DFT results

* titanium oxide Ti11O14 (C2/m), (10-1) surface: r2SCAN H adsorption energy (r2SCAN) -0.032 eV
* melt-quenched amorphous Si30.2Al6.6O48.6N14.5: r2SCAN+rVV10 (remark: a learned potential made the glass) density d 2.54 g/cc
* Mo2Se3S (P3m1), F on S's site: r2SCAN+rVV10 with HSE06 band edges transition level ε(+/0) measured from the VBM 0.52 eV, transition level ε(+/0) measured down from the CBM 0.70 eV
* potassium strontium mercury phosphide KSrHgP (F-43m): PBEsol lowest q = 0 optical phonon frequency ν_opt (minus sign if imaginary) 70.06 cm⁻¹, double refraction (n_e − n_o) 0.000
* C12H8N4O (Fdd2): r2SCAN+rVV10 main component V_zz of the EFG tensor at O 19.6 ×10²¹ V/m², O-site field-gradient asymmetry parameter 0.43, magnitude of C_Q(O) 12.2 MHz, highest zero-field quadrupole resonance frequency of the O nuclei 3.53 MHz
* Cd5MgS4Te2 (P3m1): r2SCAN lowest q = 0 optical phonon frequency ν_opt (minus sign if imaginary) 20.26 cm⁻¹
* melt-quenched amorphous germanium-tellurium-selenium (18 at.% Ge, 32 at.% Te and 50 at.% Se): r2SCAN+rVV10 (remark: a learned potential made the glass) isochoric specific heat capacity from harmonic phonons at 100 K 0.196 kJ/(kg K), isochoric specific heat capacity from harmonic phonons at 150 K 0.227 kJ/(kg K), isochoric specific heat capacity from harmonic phonons at 200 K 0.243 kJ/(kg K), isochoric specific heat capacity from harmonic phonons at 250 K 0.251 kJ/(kg K), isochoric specific heat capacity from harmonic phonons at 300 K 0.255 kJ/(kg K), isochoric specific heat capacity from harmonic phonons at 400 K 0.260 kJ/(kg K)
* TiGe4O10 (P-1): HSE06 theoretical direct gap E_g^dir 3.94 eV, bandgap calculated with spin–orbit coupling (SOC) 3.78 eV, ρ_calc 5.82 g/cc, E_compound − E_competing phases 25 meV atom⁻¹
* barium gold phosphide Ba2AuP (Fm-3m), temperature: 600, bands: hse06, carriers: holes, doping: 19: strained cells' levels (r2SCAN, without spin-orbit coupling) deformation potential E_def of the valence band 1.2 eV
* Mg2Ru5GeSi2 (P4/mbm): r2SCAN net magnetic moment μ 0.00 μ_B/atom
* cesium yttrium hafnium sulfide Cs3Y3HfS8 (R-3m): r2SCAN+rVV10 shifted to the HSE06 gap refractive index for 589 nm light polarised normal to the c axis 2.34, RI at 589 nm (along c) 2.21
* Y2Mg3Ga2 intermetallic (C2/m): r2SCAN N(E_F) 0.64 per eV per atom
* molybdenum tungsten ruthenium germanide MoWRu6Ge8 (R3): PBEsol cell volume per atom 14.4 A^3/atom
* Li(NH3)B3H8 (Cc), negative charge carriers (e⁻): HSE06+SOC Seebeck coefficient S at T = 300 K and doping concentration 1e+18 cm⁻³ -571 μV/K, Seebeck coefficient S at T = 300 K and doping concentration 1e+19 cm⁻³ -375 μV/K, Seebeck coefficient S at T = 300 K and doping concentration 1e+20 cm⁻³ -193 μV/K, Seebeck coefficient S at T = 300 K and doping concentration 1e+21 cm⁻³ -73 μV/K
* ordered Cd0.75Zn0.25S (P-43m): r2SCAN density-of-states mass of conduction electrons 0.17 m_0, effective DOS N_c (T = 300 K) 1.7e+18 cm^-3, energy separation between the two lowest conduction bands 2.07 eV, m_h* 0.94 m_0, effective hole mass for density of states calculations 2.6 m_0, VB effective density of states at 300 K 1.1e+20 cm^-3
* thallium cadmium bromide Tl2CdBr8 (C2/m): r2SCAN+rVV10 VB1–VB2 splitting 0.01 eV